{"compound": "TiNbAlC (titanium niobium aluminum carbide)", "space_group": "P-3m1, No. 164", "method": "r2SCAN", "⟨ε2^inter⟩ (800–2500 nm)": 33}
{"compound": "Sc2IrPd3Si4 (scandium iridium palladium silicide)", "space_group": "P-4m2, No. 115", "method": "r2SCAN", "⟨ε2^inter⟩ (800–2500 nm)": 21}
{"compound": "Ta3VB8 (tantalum vanadium boride)", "space_group": "P6/mmm, No. 191", "method": "r2SCAN", "⟨ε2^inter⟩ (800–2500 nm)": 45}
{"compound": "Mg-Ir-Al compound MgIr5Al4", "space_group": "P4/mmm, No. 123", "method": "r2SCAN", "⟨ε2^inter⟩ (800–2500 nm)": 19}
{"compound": "DyMoC2 (dysprosium molybdenum carbide)", "space_group": "Pnma, No. 62", "method": "r2SCAN", "⟨ε2^inter⟩ (800–2500 nm)": 25}
{"compound": "Hf-Ta-Sn compound HfTa6Sn6", "space_group": "P6/mmm, No. 191", "method": "r2SCAN", "⟨ε2^inter⟩ (800–2500 nm)": 36}
{"compound": "Hf2TiNiIr2Al3", "space_group": "Amm2, No. 38", "method": "r2SCAN", "⟨ε2^inter⟩ (800–2500 nm)": 33}
{"compound": "ZrGe (zirconium germanide)", "space_group": "Cmcm, No. 63", "method": "r2SCAN", "⟨ε2^inter⟩ (800–2500 nm)": 34}
{"compound": "La2RuIr3P4 (lanthanum ruthenium iridium phosphide)", "space_group": "P-4m2, No. 115", "method": "r2SCAN", "⟨ε2^inter⟩ (800–2500 nm)": 20}
{"compound": "Sc3SnO", "space_group": "P4/mbm", "method": "r2SCAN", "⟨ε2^inter⟩ (800–2500 nm)": 30}
{"compound": "Ti2Ru5AlB2 (titanium ruthenium aluminum boride)", "space_group": "P4/mbm, No. 127", "method": "r2SCAN", "⟨ε2^inter⟩ (800–2500 nm)": 30}
{"compound": "TiWB (titanium tungsten boride)", "space_group": "Cmcm, No. 63", "method": "r2SCAN", "⟨ε2^inter⟩ (800–2500 nm)": 27}
{"compound": "SrZn3Sb3 (strontium zinc antimonide)", "space_group": "P6_3/m, No. 176", "method": "r2SCAN+rVV10", "⟨ε2^inter⟩ (800–2500 nm)": 9.9}
{"compound": "Pt2Te3S", "space_group": "C2/m, No. 12", "method": "r2SCAN+rVV10", "⟨ε2^inter⟩ (800–2500 nm)": 13}
{"compound": "NiPt3Ge4 (nickel platinum germanide)", "space_group": "Pm, No. 6", "method": "r2SCAN", "⟨ε2^inter⟩ (800–2500 nm)": 30}
{"compound": "AuNb2Te4 (gold niobium telluride)", "space_group": "C2/m, No. 12", "method": "r2SCAN+rVV10", "⟨ε2^inter⟩ (800–2500 nm)": 18}